a (103)-oriented CuIn2Se4 surface (I-4, no. 82) was studied in r²SCAN+rVV10 (remark: perhaps lowered by a distortion), where its surface energy equals 0.5 J/m².

The (11-20) surface of AlB2-type HfB2 (P6/mmm) (9.4 Å film) was studied in LDA (remark: doubtful: it includes the strain energy of another functional's geometry), where its surface energy equals 4.4 J/m².

a (30-31)-oriented omega-Zr surface was studied in r2SCAN, where its surface energy equals 1.9 J/m². Measurements on Zr (α (hcp), P63/mmc) find a mean surface energy of 1.9 J/m².

Within r2SCAN, the (001) surface of Zr8C3N2 (C2/m) (ending in half a plane of C over 4 Zr) is found to have a surface energy of 2.3 J/m².

Within r2SCAN, a (201)-oriented La3AuO surface (Pnma, no. 62) is found to have a surface energy of 0.9 J/m².

a (10-10)-oriented B6P surface (R-3m, no. 166) was studied in r2SCAN, where its surface energy equals 3.5 J/m².

a (10-10)-oriented V3MoN4 surface (P6_3/mmc, no. 194) was studied in r2SCAN, where its surface energy equals 2.5 J/m².

Within r²SCAN+rVV10, a (10-10)-oriented KAcS2 surface (P6_3/mmc, no. 194) is found to have a surface energy of 0.6 J/m².